DFT results

When Ba3C [Cmme] is calculated with rev-vdW-DF2, the unit cell volume (16 atoms) is 662.2 Å³.
We ran GGA-PBEsol on BaPd2Sn2 [P-1] and found that its unit cell volume is 122.4 Å³ and its number of atoms in the cell is 5.